1. Hf2Zr2Al3 (P6/mmm): DFT-r2SCAN cell volume V (7 atoms) 136.0 Å³
2. Ga$_5$Pd (P-62m): DFT (LDA) cell volume V 95.57 Å³, number of atoms in the cell 6
3. As$_4$Ga$_7$P$_2$Sb (R3m): PET-MAD-S 1.6 (machine-learned potential) conventional cell volume (hexagonal axes) 959.9 Å³, number of atoms in the cell 42
4. ilmenite zinc metastannate: PBEsol+D3(BJ) volume of the conventional unit cell (hexagonal axes, Z = 6) 340.4 Å³, volume per atom 11.35 Å³
5. BY$_3$ (R-3m): DFT-r2SCAN cell volume (hexagonal axes) 332.0 Å³, number of formula units Z 3, volume per atom 27.67 Å³
6. AuSi$_2$ (Pbca): DFT-r2SCAN volume of the unit cell 419.1 Å³, number of formula units Z 8, volume per atom 17.46 Å³
7. La$_3$Pt$_4$Zn$_4$ (Immm): DFT-r2SCAN unit cell volume (22 atoms) 449.2 Å³
8. zirconium monoarsenide (Fm-3m): r²SCAN+rVV10 volume of the unit cell (8 atoms) 161.3 Å³
9. CdPb$_3$SeTe$_3$ (Cm): GFN1-xTB (tight binding) conventional cell volume 458.8 Å³, number of formula units Z 2, volume per atom 28.68 Å³
10. ZrNbSb (I4/mmm): OFR2 unit cell volume (12 atoms) 249.6 Å³
11. BaLaP$_4$Rh$_4$ (P4/mmm): DFT-r2SCAN unit-cell volume 187.8 Å³, number of formula units Z 1
12. Fe$_2$In$_3$ (P-3m1): DFT-HSE06 conventional cell volume (5 atoms) 99.88 Å³